Computed values

We ran PBEsol on rhombohedral Bi (R$\bar{3}$m, #166) and found that its lowest q = 0 optical phonon frequency ν$_{opt}$ (minus sign if imaginary) is 65.85 cm-1, its linear CTE α$_{avg}$ (300 K) is 9.678 ppm/°C, its thermodynamic Grüneisen parameter γ$_{th}$ at 300 K is 0.902, its C$_{p}$ at 300 K is 25.03 J/(mol K) and its standard entropy at 298.15 K is 55.72 J/(mol K). Experiment gives Bi (R-3m) a linear thermal expansion coefficient of 13.45 10⁻⁶/K (rhombohedral), a Grüneisen parameter of 1.14 (trigonal, 298 K), a heat capacity of 25.4 J/(mol K) (291 K) and a standard entropy of 56.74 J/(mol K) (298.15 K).
We ran r²SCAN on IrRh (P$\bar{6}$m2, #187) and found that its lowest q = 0 optical phonon frequency ν$_{opt}$ (minus sign if imaginary) is 143.6 cm-1, its linear CTE α$_{avg}$ (300 K) is 7.484 ppm/°C, its in-plane (⊥ c) coefficient of linear thermal expansion at 300 K is 6.695 ppm/°C, its linear thermal expansion coefficient parallel to the c axis at 300 K is 9.063 ppm/°C, its thermodynamic Grüneisen parameter γ$_{th}$ at 300 K is 2.533 and its C$_{p}$ at 300 K is 50.36 J/(mol K).
We ran PBEsol on PdAs$_{2}$ (C2/c, #15) and found that its lowest q = 0 optical phonon frequency ν$_{opt}$ (minus sign if imaginary) is 68.91 cm-1, its linear CTE α$_{avg}$ (300 K) is 4.179 ppm/°C, its thermodynamic Grüneisen parameter γ$_{th}$ at 300 K is 0.430, its C$_{p}$ at 300 K is 69.90 J/(mol K) and its standard entropy at 298.15 K is 99.21 J/(mol K).
We ran PBEsol on Hf$_{2}$MoAg (Fm$\bar{3}$m, #225) and found that its lowest q = 0 optical phonon frequency ν$_{opt}$ (minus sign if imaginary) is 140.0 cm-1, its linear CTE α$_{avg}$ (300 K) is 8.085 ppm/°C, its thermodynamic Grüneisen parameter γ$_{th}$ at 300 K is 1.718, its C$_{p}$ at 300 K is 99.44 J/(mol K) and its standard entropy at 298.15 K is 155.60 J/(mol K).
When CuAu-ordered CuInS$_{2}$ is calculated with PET-OMAD-S (machine-learned potential), the lowest q = 0 optical phonon frequency ν$_{opt}$ (minus sign if imaginary) is 59.94 cm-1, the linear CTE α$_{avg}$ (300 K) is 6.653 ppm/°C, the thermodynamic Grüneisen parameter γ$_{th}$ at 300 K is 0.793, the C$_{p}$ at 300 K is 92.12 J/(mol K) and the standard entropy at 298.15 K is 136.04 J/(mol K).
We ran PET-OMAD-S (machine-learned potential) on SnSi$_{5}$C$_{6}$ (P3m1, #156) and found that its lowest q = 0 optical phonon frequency ν$_{opt}$ (minus sign if imaginary) is 88.94 cm-1, its linear CTE α$_{avg}$ (300 K) is 2.575 ppm/°C, its thermodynamic Grüneisen parameter γ$_{th}$ at 300 K is 0.688, its C$_{p}$ at 300 K is 178.1 J/(mol K) and its standard entropy at 298.15 K is 141.6 J/(mol K).
We ran r²SCAN on CsTe (Pbam, #55) and found that its lowest q = 0 optical phonon frequency ν$_{opt}$ (minus sign if imaginary) is 26.20 cm-1, its linear CTE α$_{avg}$ (300 K) is 39.44 ppm/°C, its thermodynamic Grüneisen parameter γ$_{th}$ at 300 K is 1.680, its C$_{p}$ at 300 K is 52.32 J/(mol K) and its standard entropy at 298.15 K is 114.74 J/(mol K).
When Ir$_{3}$Te$_{8}$ (R$\bar{3}$, #148) is calculated with r²SCAN, the lowest q = 0 optical phonon frequency ν$_{opt}$ (minus sign if imaginary) is 56.64 cm-1, the linear CTE α$_{avg}$ (300 K) is 8.281 ppm/°C, the thermodynamic Grüneisen parameter γ$_{th}$ at 300 K is 1.149, the C$_{p}$ at 300 K is 269.7 J/(mol K) and the standard entropy at 298.15 K is 434.5 J/(mol K).